formula	symmetry	functional	remark	result	measured
NdBO3	Pnma	r2SCAN meta-GGA	4f levels left out	pressure coefficient of the band gap dE_g/dP 22.4 meV/GPa; calculated dE_g/d ln V -2.69 eV; calculated direct-gap volume deformation potential a_V -2.69 eV; hydrostatic bulk modulus 120 GPa	-
ordered Rb₀.₅Li₀.₅F	C2/c	r2SCAN meta-GGA	-	pressure coefficient of the band gap dE_g/dP 177 meV/GPa; calculated dE_g/d ln V -6.23 eV; calculated direct-gap volume deformation potential a_V -5.84 eV; hydrostatic bulk modulus 35.1 GPa	-
TiP₂S₈	P4̄n2	r2SCAN+rVV10	-	pressure coefficient of the band gap dE_g/dP -126 meV/GPa; calculated dE_g/d ln V 1.95 eV; calculated direct-gap volume deformation potential a_V 1.95 eV; hydrostatic bulk modulus 15.4 GPa	-
AlLiCs₂H₆	P3̄m1	r2SCAN meta-GGA	-	pressure coefficient of the band gap dE_g/dP 182 meV/GPa; calculated dE_g/d ln V -3.52 eV; calculated direct-gap volume deformation potential a_V -3.43 eV; hydrostatic bulk modulus 19.4 GPa	-
ordered ZnTe₀.₂Se₀.₈	R3m	r2SCAN meta-GGA	-	pressure coefficient of the band gap dE_g/dP 46.4 meV/GPa; calculated dE_g/d ln V -2.84 eV; calculated direct-gap volume deformation potential a_V -2.84 eV; hydrostatic bulk modulus 61.2 GPa	-
Li₄Mn₃VP₄O₁₆	Pm	r2SCAN+U	-	pressure coefficient of the band gap dE_g/dP 18.0 meV/GPa; calculated dE_g/d ln V -1.68 eV; calculated direct-gap volume deformation potential a_V -1.59 eV; logarithmic volume derivative of the magnetic moment 0.05; hydrostatic bulk modulus 93.2 GPa	-
V₄MgO₁₀	P1̄	r2SCAN+U	-	pressure coefficient of the band gap dE_g/dP -26.7 meV/GPa; calculated dE_g/d ln V 0.80 eV; calculated direct-gap volume deformation potential a_V 0.95 eV; logarithmic volume derivative of the magnetic moment 0.04; hydrostatic bulk modulus 30.0 GPa	-
SrSc₂Se₄O₁₂	P1̄	r2SCAN meta-GGA	-	pressure coefficient of the band gap dE_g/dP 11.7 meV/GPa; calculated dE_g/d ln V -0.49 eV; calculated direct-gap volume deformation potential a_V -0.44 eV; hydrostatic bulk modulus 42.0 GPa	-
C₈H₂₄Cl₂N₄	P2₁/c	r2SCAN+rVV10	-	pressure coefficient of the band gap dE_g/dP 286 meV/GPa; calculated dE_g/d ln V -3.18 eV; calculated direct-gap volume deformation potential a_V -3.18 eV; hydrostatic bulk modulus 11.1 GPa	-
beta-NiC₂O₄	-	r2SCAN+U	-	pressure coefficient of the band gap dE_g/dP -35.4 meV/GPa; calculated dE_g/d ln V 2.00 eV; calculated direct-gap volume deformation potential a_V 2.17 eV; logarithmic volume derivative of the magnetic moment 0.00; hydrostatic bulk modulus 56.6 GPa	-
B1 AgCl	-	r2SCAN meta-GGA	-	pressure coefficient of the band gap dE_g/dP -0.5 meV/GPa; calculated dE_g/d ln V 0.03 eV; calculated direct-gap volume deformation potential a_V -3.45 eV; hydrostatic bulk modulus 50.5 GPa	bulk modulus 44.2 GPa (single crystal, 298 K, from single-crystal elastic constants)
LiRbSeO₄	P6₃	r2SCAN meta-GGA	-	pressure coefficient of the band gap dE_g/dP 69.4 meV/GPa; calculated dE_g/d ln V -2.35 eV; calculated direct-gap volume deformation potential a_V -2.55 eV; hydrostatic bulk modulus 33.8 GPa	-
BaFe₂P₂O₇F₂	Pmmn	r2SCAN+U	-	pressure coefficient of the band gap dE_g/dP 1.8 meV/GPa; calculated dE_g/d ln V -0.15 eV; calculated direct-gap volume deformation potential a_V -0.16 eV; logarithmic volume derivative of the magnetic moment 0.00; hydrostatic bulk modulus 82.1 GPa	-
ZnV₄P₆O₂₄	P1̄	r2SCAN+U	-	pressure coefficient of the band gap dE_g/dP 17.8 meV/GPa; calculated dE_g/d ln V -1.76 eV; calculated direct-gap volume deformation potential a_V -1.17 eV; logarithmic volume derivative of the magnetic moment 0.28; hydrostatic bulk modulus 98.8 GPa	-
InZnBiF₆	P312	r2SCAN meta-GGA	-	pressure coefficient of the band gap dE_g/dP -317 meV/GPa; calculated dE_g/d ln V 6.92 eV; calculated direct-gap volume deformation potential a_V 6.44 eV; hydrostatic bulk modulus 21.8 GPa	-
PdN₂O₆	P2₁/c	r2SCAN+rVV10	-	pressure coefficient of the band gap dE_g/dP -0.5 meV/GPa; calculated dE_g/d ln V 0.01 eV; hydrostatic bulk modulus 26.8 GPa	-
YAgSiS4	P21/m	r2SCAN meta-GGA	-	pressure coefficient of the band gap dE_g/dP -49.9 meV/GPa; calculated dE_g/d ln V 1.40 eV; calculated direct-gap volume deformation potential a_V 1.21 eV; hydrostatic bulk modulus 28.1 GPa	-
cryolite-type YK₃F₆	P2₁/c	r2SCAN meta-GGA	-	pressure coefficient of the band gap dE_g/dP 135 meV/GPa; calculated dE_g/d ln V -4.60 eV; calculated direct-gap volume deformation potential a_V -5.18 eV; hydrostatic bulk modulus 34.0 GPa	-
Ni₂CuF₆	P4₂/mnm	r2SCAN+U	-	pressure coefficient of the band gap dE_g/dP 2.8 meV/GPa; calculated dE_g/d ln V -0.36 eV; calculated direct-gap volume deformation potential a_V -0.43 eV; logarithmic volume derivative of the magnetic moment 0.06; hydrostatic bulk modulus 127 GPa	-
Sr2Zn2As3	C2/m	r2SCAN meta-GGA	-	pressure coefficient of the band gap dE_g/dP 17.4 meV/GPa; calculated dE_g/d ln V -0.95 eV; calculated direct-gap volume deformation potential a_V -0.88 eV; hydrostatic bulk modulus 54.5 GPa	-
ordered CaSe₀.₇₅S₀.₂₅	P2/c	r2SCAN+rVV10	-	pressure coefficient of the band gap dE_g/dP -42.8 meV/GPa; calculated dE_g/d ln V 2.40 eV; calculated direct-gap volume deformation potential a_V 2.40 eV; hydrostatic bulk modulus 56.0 GPa	-
TiGaBa₂S₅	Cmc2₁	r2SCAN+rVV10	-	pressure coefficient of the band gap dE_g/dP -12.3 meV/GPa; calculated dE_g/d ln V 0.61 eV; calculated direct-gap volume deformation potential a_V 0.82 eV; logarithmic volume derivative of the magnetic moment 0.16; hydrostatic bulk modulus 49.4 GPa	-
InB₄O₇	Pmn2₁	r2SCAN meta-GGA	-	pressure coefficient of the band gap dE_g/dP -1.9 meV/GPa; calculated dE_g/d ln V 0.27 eV; calculated direct-gap volume deformation potential a_V 0.41 eV; logarithmic volume derivative of the magnetic moment 0.14; hydrostatic bulk modulus 144 GPa	-
Y3O4Cl	Cmcm	r2SCAN meta-GGA	-	pressure coefficient of the band gap dE_g/dP 21.8 meV/GPa; calculated dE_g/d ln V -2.42 eV; calculated direct-gap volume deformation potential a_V -2.42 eV; hydrostatic bulk modulus 111 GPa	-
ZnCaGeO₄	Cmcm	r2SCAN meta-GGA	-	pressure coefficient of the band gap dE_g/dP 28.1 meV/GPa; calculated dE_g/d ln V -3.34 eV; calculated direct-gap volume deformation potential a_V -3.34 eV; hydrostatic bulk modulus 119 GPa	-
Ba3MnHf2O9	P-3m1	r2SCAN+U	-	pressure coefficient of the band gap dE_g/dP 53.6 meV/GPa; calculated dE_g/d ln V -9.12 eV; calculated direct-gap volume deformation potential a_V -9.24 eV; logarithmic volume derivative of the magnetic moment 0.71; hydrostatic bulk modulus 170 GPa	-
PtPdF₆	P2₁/c	r2SCAN meta-GGA	-	pressure coefficient of the band gap dE_g/dP -1.5 meV/GPa; calculated dE_g/d ln V 0.06 eV; calculated direct-gap volume deformation potential a_V -2.44 eV; logarithmic volume derivative of the magnetic moment 0.00; hydrostatic bulk modulus 38.4 GPa	-
MnInF3	Pm-3m	r2SCAN+U	-	pressure coefficient of the band gap dE_g/dP -48.1 meV/GPa; calculated dE_g/d ln V 3.53 eV; logarithmic volume derivative of the magnetic moment 0.07; hydrostatic bulk modulus 73.5 GPa	-
LaY2ScS6	R3	r2SCAN+rVV10	-	pressure coefficient of the band gap dE_g/dP -7.6 meV/GPa; calculated dE_g/d ln V 0.54 eV; calculated direct-gap volume deformation potential a_V -0.08 eV; hydrostatic bulk modulus 71.3 GPa	-
CdCa₂O₂Cl₂	C2/m	r2SCAN meta-GGA	-	pressure coefficient of the band gap dE_g/dP 59.9 meV/GPa; calculated dE_g/d ln V -3.21 eV; calculated direct-gap volume deformation potential a_V -3.49 eV; hydrostatic bulk modulus 53.5 GPa	-